Simulation summary

HSE06 predicts that LaCoRu (space group Imma) has a calculated electronic band gap of 0.00 eV. PBEsol gives Ga2ZnIr3 (space group P4/mmm) a calculated electronic band gap of 0.00 eV. r2SCAN+rVV10 gives BeGdCsTe3 (space group Cmcm) a calculated electronic band gap of 1.67 eV. r2SCAN predicts that CdScLaMg (space group Imm2) has a calculated electronic band gap of 0.00 eV. HSE06 gives a CuY3Mg3Si2(10-10) slab (space group P-62m) (6.2 Å slab) a calculated electronic band gap of 0.00 eV. HSE06 gives ZnGe4N2H6S9 (space group I2_12_12_1) a calculated electronic band gap of 3.71 eV. HSE06 gives CuBaAs (space group P-6m2) a calculated electronic band gap of 0.61 eV. LDA gives tetragonal CHN (space group I4mm) (at 1.5 GPa) a calculated electronic band gap of 5.61 eV. HSE06 gives alpha-MoTe2 ([0001] axis strained uniaxially by -1.5%) a calculated electronic band gap of 1.11 eV. When unstrained MoTe2 (2H, P63/mmc) is measured, the band gap is 1.0 eV. r2SCANh predicts that SnHgBaP2 (space group Cc) has a calculated electronic band gap of 0.94 eV. r2SCAN predicts that B7NAs6 (space group R3) has a calculated electronic band gap of 1.79 eV. r2SCAN+rVV10 gives CeKSe2 (space group R-3m) a calculated electronic band gap of 0.94 eV. HSE06 gives TlVSe2O8 (space group C2/m) a calculated electronic band gap of 3.14 eV. r2SCAN gives Al3NiY2 (space group P6_3/mmc) a calculated electronic band gap of 0.00 eV. HSE06 predicts that AlGaN2 (space group R-3m) (shear strain of +1.5% between the [0001] and [1-100] directions) has a calculated electronic band gap of 3.63 eV. HSE06 predicts that Sn4SrSe5 (space group Immm) has a calculated electronic band gap of 0.49 eV. HSE06+D3(BJ) predicts that BaSeSO6 (space group R3) has a calculated electronic band gap of 5.53 eV. HSE12 gives Cd8SeTe7 (space group P-4m2) a calculated electronic band gap of 1.72 eV. HISS predicts that a (11-20)-oriented slab of GaVO2 (roughly 8 angstroms thick, using the ordered phase's crystallographic axes) has a calculated electronic band gap of 0.00 eV. HSE06 predicts that scheelite-type MoSrO4 (space group I4_1/a) has a calculated electronic band gap of 5.25 eV. r2SCAN+rVV10 predicts that C9H11N3O4 (space group P21) has a calculated electronic band gap of 2.04 eV. r2SCAN predicts that Ni7Rh2Pd (space group P-1) has a calculated electronic band gap of 0.00 eV. r2SCAN predicts that Mo5Se4 (space group I4/m) (NM calculation) has a calculated electronic band gap of 0.00 eV. HSE06 predicts that Ga2B2AsBi3 (space group C2) has a calculated electronic band gap of 0.00 eV.